* LaBiOS₂ (P4/nmm), (001) surface, S termination above Bi: r2SCAN+rVV10 outer atoms move out from slab middle (S) -0.14 Å
* K₂MnS₂ (Ibam), (110) surface, K termination above S: r2SCAN+rVV10 outer atoms move out from slab middle (K) -0.17 Å
* LuCoC (P4₂/mmc), (103) surface, half a plane of Co termination above Lu: r²SCAN outer atoms move out from slab middle (Co) -0.31 Å
* Ag₂CdGeO₄ (I4̄), (110) surface, half a plane of AgCd termination above O and O: r²SCAN outer atoms move out from slab middle (Ag) -0.50 Å, outer atoms move out from slab middle (Cd) -0.96 Å
* In₆IrO₁₂ (R3̄), (101̄1) surface, InO₂ termination above In: r²SCAN outer atoms move out from slab middle (In) -0.20 Å
* monazite-type lanthanum orthoarsenate, (001) surface, O termination above 2 O: r²SCAN outer atoms move out from slab middle (O) -0.07 Å
* Y₄N₂Te₂Se (C2/m), (201̄) surface, half a plane of Se termination above YTe: r²SCAN outer atoms move out from slab middle (Se) -0.07 Å
* orthorhombic MnFeP (Pnma), (101) surface, MnP termination above Mn: r²SCAN outer atoms move out from slab middle (Mn) -0.09 Å, outer atoms move out from slab middle (P) 0.04 Å
* BaZr(BO₃)₂ (barium zirconium borate) (R3̄c), (101̄4) surface, O termination above B, O, O and BaZr: r²SCAN outer atoms move out from slab middle (O) -1.90 Å
* K₆ZnBi₅ (Pmmn), (001) surface, 2 Bi termination above K: r2SCAN+rVV10 outer atoms move out from slab middle (Bi) -0.24 Å
* LiGe (I4₁/a), (100) surface, Li termination above Ge, Li and Ge: r²SCAN outer atoms move out from slab middle (Li) -0.11 Å
* NdNiC₂ (Amm2), (100) surface, half a plane of Nd termination above NiC₂: r²SCAN outer atoms move out from slab middle (Nd) -0.30 Å
* Pd₃S (Cmcm), (110) surface, Pd termination above S, Pd and 2 Pd: r²SCAN outer atoms move out from slab middle (Pd) -0.16 Å
* Rb2LiVCl6 (C2/m), (100) surface, ending in Rb over Cl: r2SCAN+U outer atoms move out from slab middle (Rb) -0.38 Å
* Ca₃AgAl₃Ge₂ (P6̄2m), (101̄0) surface, Ca termination above Ge: r²SCAN outer atoms move out from slab middle (Ca) -0.03 Å
* CaNiSi₂ (Cmcm), (110) surface, Ca termination above Si: r²SCAN outer atoms move out from slab middle (Ca) -0.09 Å
* LiSr2ReN4 (P21/m), (001) surface, ending in Sr over N: r²SCAN outer atoms move out from slab middle (Sr) -0.23 Å
* Nb₁₂O₂₉ (C2/m), (001) surface, 2 O termination above O, 2 O and 3 Nb: r²SCAN outer atoms move out from slab middle (O) -0.10 Å
* ordered Sr₀.₅Ca₀.₅Au₂ (P6/mmm), (101̄2) surface, Au termination above Au and SrCa: r²SCAN outer atoms move out from slab middle (Au) -0.26 Å
* TaV₂B₆ (P6/mmm), (101̄0) surface, VB₂ termination above TaB₂: r²SCAN outer atoms move out from slab middle (V) -0.16 Å, outer atoms move out from slab middle (B) 0.02 Å
* Pd₅B₂ (C2/c), (100) surface, half a plane of Pd termination above Pd and B: r²SCAN outer atoms move out from slab middle (Pd) -0.04 Å
* SrTm₂S₄ (Pnma), (100) surface, Sr termination above S: r²SCAN outer atoms move out from slab middle (Sr) -0.45 Å
* FeAl₃Si₂ (Pbcn), (001) surface, half a plane of Al termination above Al and Si: r²SCAN outer atoms move out from slab middle (Al) 0.03 Å
* BaMn₂O(PO₄)₂ (C2), (101̄) surface, O termination above O and O: r2SCAN+U outer atoms move out from slab middle (O) -0.41 Å